Calculated properties

With HSE06+D3, we obtain for HfBrCl (R$\bar{3}$m) a net magnetisation per formula unit of 0.00 μB. With r2SCAN+U, we obtain for SrCo$_2$O$_4$ (P2$_1$/m) a net magnetisation per formula unit of 0.00 μB. Calculations on CdBe(SCN)$_4$ (C2) with r²SCAN yield a total magnetic moment per formula unit of 0.00 μB. With r²SCAN, we obtain for Co2InGe (Fm-3m) a total spin moment per formula unit of 1.66 μB. Calculations on Li$_3$PtGe$_2$ (I4$_1$/amd) with GGA-PBEsol yield a net magnetic moment of 0.00 μB per formula unit. Calculations on Co$_3$Si (I4/mmm) with HSE (remark: another spin order may be lower) yield a magnetic moment of 4.98 μB/formula unit. Calculations on Li5AsSe4Cl2 (Amm2) with r2SCAN+rVV10 yield a net magnetic moment of 0.00 μB per formula unit. With r²SCAN, we obtain for Tl$_2$ZnPu$_3$O$_{12}$ (C2/m) a total magnetic moment of 0.00 μB/formula unit. Calculations on alpha-NiMoO$_4$ with r2SCAN+U+rVV10 (remark: the magnetic order is undecided) yield a magnetic moment per formula unit of 2.00 μB. Calculations on Fe$_2$Au$_5$As$_3$ (P2$_1$) with r2SCAN+rVV10 yield a magnetic moment of 0.00 μB/formula unit. With r²SCAN, we obtain for CaBi$_2$ZrS$_6$ (P$\bar{3}$m1) a total magnetic moment of 0.00 μB/formula unit. Calculations on Ac$_2$Pt$_2$Pb (P4/mbm) with GGA-PBE yield a magnetic moment of 0.00 μB/formula unit.